Computed values

We ran HSEsol on Mg3Sb2 (space group P-3m1) and found that its volume of the unit cell is 127.8 Å³ and its number of formula units Z is 1.

We ran SOGGA on Nb2PdS4 (space group C2/m) and found that its volume of the unit cell (14 atoms) is 232.6 Å³.

When Y2Te3 (space group Fddd) is calculated with DFT-PBEsol, the volume of the unit cell (Z = 16) is 2675 Å³ and the volume per atom is 33.44 Å³.

We ran DFT (r2SCAN) on FeSi (space group Pm-3m) and found that its volume of the unit cell is 20.24 Å³, its number of formula units Z is 1 and its volume per atom is 10.12 Å³.

When ScB5N6 (space group P3m1) is calculated with SevenNet-l3i5 (machine-learned potential), the volume of the unit cell is 83.32 Å³ and the number of formula units Z is 1.

We ran HSE06+D3 on NaAlSe2 (space group I4/mcm) and found that its volume of the unit cell (16 atoms) is 339.7 Å³.

We ran DFT (r2SCAN) on LiVN2 (space group Pna21) and found that its volume of the unit cell (16 atoms) is 179.0 Å³.

We ran DFT-PBEsol on Ca12Si3GeO4 (space group Pmm2) and found that its volume of the unit cell is 407.7 Å³ and its number of atoms in the cell is 20.

When Mg2TiPb (space group C2/m) is calculated with HISS, the volume of the unit cell is 164.4 Å³ and the number of formula units Z is 2.

We ran rVV10 on Al2BN3 (space group Amm2) and found that its volume of the unit cell is 281.2 Å³ and its number of formula units Z is 4.

When LaAgLi (space group P-6m2) is calculated with PET-OMat-S (machine-learned potential), the volume of the unit cell is 74.50 Å³, the number of atoms in the cell is 3 and the volume per atom is 24.83 Å³.

We ran r2SCAN+rVV10 on Rb2TlAlSb2 (space group Ibam) and found that its volume of the unit cell (Z = 4) is 859.4 Å³ and its volume per atom is 35.81 Å³.